| Compound | Space group | System | Method | Remark | Result | experiment |
|---|---|---|---|---|---|---|
| Ga6As3P2Sb | Cm | +2% uniaxial strain along [001] | DFT (PBEsol) | - | volume per atom 23 Å³ per atom | - |
| GaAl4P5 | Cmc21 | - | r2SCAN+rVV10 | - | magnetic moment 0.0 μB/atom | - |
| Ba3Sc2TeO9 | P63mc | - | r2SCAN meta-GGA | - | bandgap pressure coefficient αP 45.5 meV/GPa; calculated band gap volume deformation potential -5.20 eV; calculated change in the smallest direct energy gap per unit volumetric strain -5.20 eV; bulk modulus 114 GPa | - |
| HfTaFe | I4mm | - | r2SCAN meta-GGA | - | 11 component of the elastic stiffness tensor in Voigt notation 296 GPa; 12 component of the elastic stiffness tensor in Voigt notation 86.4 GPa; 13 component of the elastic stiffness tensor in Voigt notation 110 GPa; 33 component of the elastic stiffness tensor in Voigt notation 242 GPa; 44 component of the elastic stiffness tensor in Voigt notation 76.5 GPa; 66 component of the elastic stiffness tensor in Voigt notation 51.1 GPa | - |
| NbRh2 | Cmmm | (010) surface, ending in half a plane of Rh over Nb | r2SCAN meta-GGA | - | WF 4.2 eV | - |
| HfIr4Sn6 | I-42m | - | r2SCAN meta-GGA | - | interband ε2 at 0.5 eV 51; interband ε2 at 0.75 eV 27; interband ε2 at 1 eV 16; interband ε2 at 1.25 eV 13; interband ε2 at 1.5 eV 12; interband ε2 at 2 eV 12 | - |
| SrMnF4 | I41/a | - | r2SCAN with spin–orbit coupling | - | anisotropy constant K -0.063 MJ/m³; magnetocrystalline anisotropy energy -0.035 meV per magnetic atom | - |
| Ag6Si | C2/m | - | r2SCAN meta-GGA | - | density ρ 9.451 g cm⁻³; mean distance to the closest neighbouring atom 2.619 Å; lattice constant a 9.627 Å; lattice parameter b 4.545 Å; lattice parameter c 5.436 Å; conventional unit cell angle β 93.96 deg | - |
| MnCo0.5Ni0.5Si | Pnma | random alloy | r2SCAN meta-GGA | - | avg. NN spacing (Co–Si) 2.25 Å; avg. NN spacing (Ni–Si) 2.26 Å | - |
| Ti3GaC | Cmcm | -2.4% uniaxial strain parallel to [001] | r2SCAN meta-GGA | - | longest Ti bond length in the first coordination shell 2.112 Å; average transverse strain 0.587 % | - |
| amorphous HfAlZrOx (Hf:Al:Zr = 64:18:18) | - | - | r2SCAN+rVV10 | a learned potential made the glass | phonon heat capacity Cv(100 K) in the harmonic approximation 0.127 kJ/(kg K); phonon heat capacity Cv(150 K) in the harmonic approximation 0.195 kJ/(kg K); phonon heat capacity Cv(200 K) in the harmonic approximation 0.250 kJ/(kg K); phonon heat capacity Cv(250 K) in the harmonic approximation 0.292 kJ/(kg K); phonon heat capacity Cv(300 K) in the harmonic approximation 0.323 kJ/(kg K); phonon heat capacity Cv(400 K) in the harmonic approximation 0.363 kJ/(kg K) | - |
| Li5NbO5 | C2/m | O vacancy (VO), lattice site 4i, frac. coords [0.16, 0, 0.82] | HSE06 hybrid DFT | further charges may be stable | double donor level (2+/+) above Ev 4.00 eV; double donor level (2+/+) below Ec 0.63 eV; donor level (+/0) above Ev 4.32 eV; donor level (+/0) below Ec 0.31 eV | - |
| WSi | P4/nmm | +1% uniaxial strain along [100] | HSE06 hybrid DFT | - | minimum optical phonon frequency ω_min at the Γ point (imaginary modes negative) 174.5 cm^-1 | - |
| NbSeBr3 | P2/c | - | HSE06 hybrid DFT | - | electronic part of the relative permittivity (εel) 5.08; n 2.25; n_max − n_min 0.455; normal-incidence reflectivity from ε∞ 0.149; electronic polarizability volume 19.5 Å³ per formula unit | - |
| Sr2Ni2Al | Immm | - | MACE-MPA-0 (machine-learned potential) | - | volume per atom 23 Å³ per atom | - |
| LiSr2SiO4F | P21/m | at 300 K | r2SCAN meta-GGA | - | median mean free path Λ of thermal energy carriers 1.4 nm; v_median of heat-carrying phonons 2.5 km/s; median lifetime of heat-carrying phonons 0.71 ps | - |
| FeCoAu4 | Pm | - | BEEF-vdW | - | magnetic moment 0.8 μB/atom | - |
| Pb2CdTe3 | P-3m1 | neutral Cd vacancy (VCd), 24-atom host supercell, chemical potentials taken from the elemental phases | HSE06 hybrid DFT | doubtful: it includes the strain energy of another functional's geometry | energy of formation 2.1 eV | - |
| KHgF | P4/nmm | - | r2SCAN with spin–orbit coupling | - | valence-band spin splitting Δv 0.00 meV; k-linear spin-splitting coefficient of the valence band 0.00 eV Å; conduction band spin-splitting energy 0.00 meV; conduction band spin splitting parameter αc 0.00 eV Å | - |
| BaLaO | P4/nmm | - | r2SCAN meta-GGA | the magnetic order is undecided | largest local moment 0.15 μ_B; volume magnetization μ0M 0.00 T; absolute spin polarisation at the Fermi level 0.00 %; energy of the lowest non-ferromagnetic order relative to the ferromagnetic state -3 meV per magnetic atom | - |
| MnCo2Ge | Fm-3m | - | r2SCAN meta-GGA | - | magnetic moment 1.3 μB/atom | saturation moment per atom = 1.23 μB (Heusler) |
| Bi2In4S9(001) [P21/m] with a Sb2Se3(100) [Pnma] overlayer | - | - | r2SCAN+rVV10 | - | ideal work of separation (W_sep) 0.476 J m⁻²; minimum distance across the interface d_min 2.84 Å; interface dipole -0.0490 eV | - |
| K2PuTiTe4 | P2/m | - | r2SCAN+rVV10 | - | unsigned on-site spin magnetic moment (Pu, w/ SOC) 4.76 μ_B; unsigned on-site spin magnetic moment (Ti, w/ SOC) 1.03 μ_B; spin contribution to the total magnetic moment with SOC 5.87 μB per formula unit | - |
| hexagonal La2O3 | P-3m1 | substitutional F on the O site paired with an O self-interstitial (F_O–O_i) | r2SCAN meta-GGA | the host may rearrange around F_O–O_i(+1); F_O–O_i(-1) has rearranged away from the named sites | transition level (+/-) above Ev 0.78 eV | - |
| TiW8(210) slab | I4/mmm | - | r2SCAN meta-GGA | - | WF 4.2 eV | - |
| Co3Ni | Pm-3m | - | r2SCAN meta-GGA | - | 11 component of the elastic stiffness tensor in Voigt notation 254 GPa; 12 component of the elastic stiffness tensor in Voigt notation 193 GPa; 44 component of the elastic stiffness tensor in Voigt notation 167 GPa | - |
| WVN | C2/m | - | PBEsol+DMFT | - | largest lasting magnetic moment of any d shell in the paramagnetic regime 0.206 μ_B; largest instantaneous d-electron local moment 1.798 μ_B; mass enhancement factor 1.224 | - |
| LaAsTe(101) [Pnma] with a ThGe(100) [Fm-3m] overlayer | - | - | r2SCAN+rVV10 | this method failed a lab check: work of separation | ideal work of separation (W_sep) 0.83 J m⁻² | - |
| Sr2BiZnO5 | Cmc21 | - | r2SCAN meta-GGA | - | density of states at the Fermi energy including spin-orbit interaction 0.20 per eV per atom | - |
| BaMgF4(010) [Cmc21]/LaSeF(10-14) [P63/mmc] interface, fit 2 | - | - | r2SCAN+rVV10 with HSE06 band edges | - | valence-band edge of BaMgF4 above that of LaSeF -4.08 eV; conduction-band edge of BaMgF4 above that of LaSeF 2.94 eV | - |
| CsSm2CuSe4 | Cmcm | - | HSE06 hybrid DFT | - | electronic part of the relative permittivity (εel) 6.23; n 2.50; n_max − n_min 0.168; normal-incidence reflectivity from ε∞ 0.183; electronic polarizability volume 33.8 Å³ per formula unit | - |
| CsPuIrO6 | C2/m | - | r2SCAN+U | - | Pu 6d partial density of states at the Fermi level per eV per Pu atom 0.012; Pu 5f partial density of states at the Fermi level per eV per Pu atom 0.15; Ir 5d partial density of states at the Fermi level per eV per Ir atom 0.37; O 2p partial density of states at the Fermi level per eV per O atom 0.085 | - |